Al2MgO6Ti (space group P21/c, #14) / DFT-r2SCAN / cell volume 414.4 Å³ / number of formula units Z 4 / volume per atom 10.36 Å³
SrCu4TiO(PO4)4 (space group P4212) / DFT-r2SCAN / cell volume V 636.7 Å³ / number of formula units Z 2
Ba2CaO6Os (space group I4/m, #87) / PET-OMat-S (machine-learned potential) (remark: not the ground state) / cell volume V 302.4 Å³ / number of atoms in the cell 20
Ca2MgO3 (space group P-3m1, #164) / BEEF-vdW / unit-cell volume 76.45 Å³ / number of atoms in the cell 6 / volume per atom 12.74 Å³
Al2P2Se5S (space group Cm) / rVV10 / unit cell volume (20 atoms) 516.1 Å³
Ba3ZrTi2O9 (space group Pmm2) / PET-OMAD-S (machine-learned potential) / volume of the unit cell (Z = 1) 201.8 Å³ / volume per atom 13.45 Å³
NbO6Ta3 (space group P-1, #2) / SevenNet-l3i5+D3(BJ) (machine-learned potential) / unit-cell volume 274.3 Å³ / number of atoms in the cell 20
BeCd4Se2Te3 (space group Cm, #8) / DFT-r2SCAN / volume of the conventional unit cell (Z = 2) 595.3 Å³
CuPd2Pt5 (space group I4/mmm, #139) / DFT-r2SCAN / unit cell volume (Z = 2) 235.8 Å³
Co7Fe (space group Pmmm, #47) / DFT-PBEsol / cell volume (8 atoms) 83.92 Å³
Br3IrTe6 (space group R-3c, #167) / r2SCAN+rVV10 / unit cell volume (hexagonal axes) 1859 Å³ / number of atoms in the cell 60
As4MgSi2Zn (space group Pc, #7) / PET-OMat-S (machine-learned potential) / unit cell volume (16 atoms) 372.0 Å³ / volume per atom 23.25 Å³
In4PAsSb2 (space group Amm2) / DFT-PBEsol / unit-cell volume 488.6 Å³ / number of formula units Z 2
As2Sc3 (space group R-3m, #166) / r2SCAN+rVV10 / unit cell volume (hexagonal axes) 665.8 Å³ / number of formula units Z 6 / volume per atom 22.19 Å³
AlCd2In3O8 (space group R-3m, #166) / DFT-r2SCAN / conventional cell volume (hexagonal axes) 545.5 Å³ / number of atoms in the cell 42
HfTaTe4 (space group P2/m, #10) / r2SCAN+rVV10 / unit cell volume (6 atoms) 172.7 Å³